First-principles data

Task: estimate the DFT (r2SCAN) result for Y8As4PS3 (space group R-3m).
Answer: free-carrier plasma energy without interband screening 4.53 eV, lowest plasmon frequency 1.50 eV, extent of the optically clear region above the plasmon energy 0.28 eV, solar absorptivity of the opaque material 57 %, T$_{vis}$ of a 10 nm film 64 % and width of the hyperbolic region 0.00 eV

Task: estimate the DFT-PBEsol result for Cs$_{3}$Li$_{2}$P$_{2}$Rb (space group Pm) (+3% strain along [100], no Poisson relaxation) (remark: doubtful).
Answer: low-frequency dielectric constant 15.8

Q: What does DFT (r2SCAN) give for InAsO4·H2O (space group P-1) (at 300 K)?
A: The median phonon mean free path for heat conduction is 30 nm and the median v$_{g}$ (heat carriers) is 2.7 km s⁻¹.

Q: What does DFT-PBEsol give for NiTaP2 (space group P63/mmc)?
A: The single-crystal elastic constant C33 is 389.5 GPa, the single-crystal elastic constant C44 is 149.0 GPa, the VRH Poisson's ratio is 0.267, the longitudinal sound speed in the polycrystalline material is 6.197 km s⁻¹, the polycrystalline transverse sound velocity is 3.494 km s⁻¹ and the θ$_{D}$^el is 483.8 K.

Task: estimate the r²SCAN with HSE06 band edges result for copper at an interstitial site (Cu$_\text{i}$) in CMgN$_{2}$ (space group R$\bar{3}$m).
Answer: zero-phonon line for hole capture in charge state -1 3.45 eV, reorganization energy for hole capture by the q = -1 defect 1.09 eV, average phonon energy for hole capture in charge state -1 105 meV, Huang–Rhys factor (lower bound) for hole capture in the -1 charge state 10.4, classical barrier for nonradiative hole capture in charge state -1 1.27 eV and E$_{em}$ (radiative h⁺ capture, initial charge -1) 2.35 eV

Task: estimate the DFT (r2SCAN) result for Ga$_{2}$Hf$_{2}$Zr (space group P4/mbm).
Answer: Hf 5d partial density of states at the Fermi level per eV per Hf atom 0.85, Zr 4d partial density of states at the Fermi level per eV per Zr atom 1.08, Ga 4s partial density of states at the Fermi level per eV per Ga atom 0.007 and Ga 4p partial density of states at the Fermi level per eV per Ga atom 0.20

Q: What does DFT (r2SCAN) give for AlHf$_{5}$Pb$_{2}$ (space group I4/mcm)?
A: The colour parameter L* is 72, the a* value is 4, the CIELAB b* (+ yellow, − blue) is -2 and the CIELAB chroma C* is 5.

Q: What does DFT (r2SCAN) give for Cu6Si (space group R-3m)?
A: The free-carrier plasma energy without interband screening is 7.84 eV, the smallest eigenvalue of the unscreened plasma frequency tensor is 7.44 eV, the lowest plasmon frequency is 15.41 eV, the Q$_{LSP}$ (−ε′/ε″) at 633 nm is 0.97, the solar absorptivity of the opaque material is 27 % and the T$_{vis}$ of a 10 nm film is 39 %.

Q: What does r²SCAN+rVV10 with HSE06 band edges give for interstitial H in CuHg2AlSe4 (space group I-4) (in the growth that favours it most)?
A: The defect formation energy of the +1 charge state for E$_{F}$ at the valence band edge is 0.78 eV, the defect formation energy of the 0 charge state for E$_{F}$ at the valence band edge is 1.65 eV and the defect formation energy of the -1 charge state for E$_{F}$ at the valence band edge is 3.09 eV.

Task: estimate the DFT (r2SCAN) result for CaP$_{2}$Rh$_{3}$ (space group C2/m).
Answer: average Bader charge of Ca 1.40 e, average Bader charge of Rh -0.25 e and average Bader charge of P -0.33 e

Task: estimate the DFT (r2SCAN) result for BaRh$_{2}$Si$_{2}$(001) (space group P2$_{1}$/c) (terminated by a half layer of Ba over Rh, Si, Rh, Si, Si, Rh, Si, Rh, 2 Ba and Rh).
Answer: isotropic surface stress f (tensile positive) 0.7 N/m

Q: What does DFT (r2SCAN) give for Al$_{8}$Pt$_{3}$Y$_{3}$ (space group C2/m)?
A: The ω$_{p}$ is 3.13 eV, the Fermi-surface rms average of v$_{F}$ is 4.68 ×10⁵ m/s, the figure of merit ρ$_{0λ}$ is 24.8 ×10⁻¹⁶ Ω m², the smallest intraband plasma frequency is 2.51 eV, the ω$_{p}$,max is 4.01 eV and the figure of merit ρλ along the optimal transport axis is 15.2 ×10⁻¹⁶ Ω m².

Q: What does DFT (r2SCAN) give for CoFeHo (space group Imma)?
A: The D$_{calc}$ is 9.87 g/cm3, the signed distance to the hull of all other phases (positive above) is 12 meV per atom and the electronic DOS g(E$_{F}$) is 0.50 per eV per atom.

Task: estimate the r²SCAN+rVV10 result for HfZr2Bi3 (space group Cmcm).
Answer: absorptive part of the interband relative permittivity at 0.5 eV 30, absorptive part of the interband relative permittivity at 0.75 eV 29, absorptive part of the interband relative permittivity at 1 eV 26, absorptive part of the interband relative permittivity at 1.25 eV 23, absorptive part of the interband relative permittivity at 1.5 eV 26 and absorptive part of the interband relative permittivity at 2 eV 21

Q: What does r²SCAN with spin–orbit coupling give for CrCu$_{7}$ (space group Fm$\bar{3}$m)?
A: The Cr orbital magnetic moment (spin quantization axis along a) is -0.015 Bohr magnetons.

Task: estimate the DFT (r2SCAN) result for CmSF (space group P4/nmm).
Answer: volume 17.6 Å^3/atom

Q: What does DFT (r2SCAN) give for a chlorine-for-oxygen substitution (ClO) in glassy Ga$_{2}$O$_{3}$ (average over sites, Fermi level at the valence band maximum, referenced to the Cl$_{2}$ and O$_{2}$ molecules) (remark: the same calculation in HSE06 failed its lab check; a learned potential made the glass; only 2 of 6 sites gave a value)?
A: The E$_{f}$ (q = 0) is 4.38 eV.

Q: What does DFT (r2SCAN) give for Al$_{2}$Ba(111) (space group Fd$\bar{3}$m) (terminated by a half layer of Al over Ba)?
A: The isotropic surface stress f (tensile positive) is -0.4 N/m.

Task: estimate the r²SCAN+rVV10 and r²SCAN result for AsSSi (space group P$\bar{1}$).
Answer: Froehlich coupling parameter of the electron polaron 0.337, polaronic binding energy of a conduction electron 19 meV, electron-polaron mass m$_{pol}$ 0.72 m_e, valence-band Fröhlich constant 0.486, polaron binding energy for holes 27 meV and m$_{pol}$ (holes) 1.4 m_e

Task: estimate the r²SCAN+U result for Sr2MnPdO6 (space group R-3m).
Answer: volume 12.4 Å^3/atom

Q: What does PET-OMAD-S (machine-learned potential) give for Cd$_{4}$HgSSe$_{4}$ (space group Imm2)?
A: The lowest ω$_{opt}$(Γ) (< 0 if imaginary) is 24.55 cm⁻¹, the lattice thermal conductivity (κ$_{xx}$ + κ$_{yy}$ + κ$_{zz}$)/3 at 300 K is 2.059 W m-1 K-1 and the directionally averaged lattice thermal conductivity at 300 K without isotope scattering is 2.079 W m-1 K-1.

Task: estimate the r²SCAN+U+rVV10 result for K3NiCl6 (space group P4/mnc).
Answer: heat of formation -1.58 eV atom⁻¹

Task: estimate the r²SCAN+U result for CeCoF$_{6}$Rb (space group Imma).
Answer: heat of formation -3.39 eV atom⁻¹

Task: estimate the r²SCANh result for Ag$_{7}$As$_{8}$CuHgO$_{32}$Sr$_{7}$ (space group Cm).
Answer: heat of formation -1.70 eV atom⁻¹

Task: estimate the r²SCAN+rVV10 result for BrCl$_{5}$RuTl$_{2}$ (space group Fmm2).
Answer: magnetization M 0.00 μB per atom

Q: What does DFT (r2SCAN) give for Mn$_{6}$NiRh (space group P4/mmm)?
A: The log-log slope of magnetic moment versus volume is 0.68 and the bulk modulus is 115 GPa.

Q: What does DFT (r2SCAN) give for O$_{2}$Si (space group P$\bar{1}$)?
A: The E_above_hull is 16 meV per atom, the atomisation energy per atom is 6.46 eV atom⁻¹ and the D$_{calc}$ is 1.76 g/cm3.
Experiment gives O2Si (phase not stated) a cohesive energy of 6.24 eV per atom (atomization enthalpy at 298 K, from measured heats, thermochemical cycle) and a density of 2.65 g/cm³ (crystalline).

Task: estimate the rVV10 result for PbPo(001) (space group Fm$\bar{3}$m) (film thickness 9.9 Å).
Answer: surface ionization potential (IP) 4.60 eV

Q: What does DFT-PBEsol give for F$_{6}$TiY (space group Fm$\bar{3}$m)?
A: The mean density of states in a window of roughly ±0.2 eV centred on E$_{F}$ is 0.877 states/eV per atom, the spin polarisation near the Fermi level is 100 % and the largest on-site spin moment is 0.686 Bohr magnetons.

Q: What does phonons alone in PBEsol, with the spins held in order, at 300 K give for Fe14CoAl (space group Cmmm)?
A: The phonon-limited electron MFP at 300 K is 6.7 nm and the phonon contribution to the electrical resistivity at 300 K is 20.75 uOhm cm.

Task: estimate the DFT (r2SCAN) result for CoPd (space group R-3m).
Answer: free-carrier plasma energy without interband screening 6.96 eV, smallest eigenvalue of the unscreened plasma frequency tensor 6.65 eV, Q$_{LSP}$ (−ε′/ε″) at 633 nm 0.55, solar absorptivity of the opaque material 29 %, T$_{vis}$ of a 10 nm film 19 % and width of the hyperbolic region 0.00 eV

Q: What does r²SCAN+rVV10 shifted to the HSE06 gap give for Ag2GaAlTe4 (space group I-4)?
A: The calculated absorption onset relative to the band gap is 0.17 eV, the energy at which direct absorption first reaches 10 per micrometre is 2.45 eV, the α at 589 nm (direct transitions only) is 3.8 per μm and the limiting efficiency of a 0.5-micrometre-thick solar cell based on the direct absorption spectrum is 25.3 %.